Calculations on orthorhombic Ag5Al3 (Fmm2) with r²SCAN yield a L* of 89, a CIE a* of 0.00, a b* value of 3 and a CIE 1976 a,b chroma of 3.
Calculations on tetragonal ScNiC2 (P4/nmm) with r²SCAN yield a L* of 73, a CIE a* of 2, a b* value of 2 and a CIE 1976 a,b chroma of 3.
Calculations on tetragonal HfNbAg (P4/nmm) with r²SCAN yield a L* of 80, a CIE a* of -4, a b* value of 0.00 and a CIE 1976 a,b chroma of 4.
Calculations on monoclinic Pd3Au2In4 (C2/m) with r²SCAN yield a L* of 84, a CIE a* of 1, a b* value of 7 and a CIE 1976 a,b chroma of 8.